DFT results

We ran r2SCAN+rVV10 on Na2PuBr2Cl4 in C2/m and found that its saturation magnetization is 0.18 T.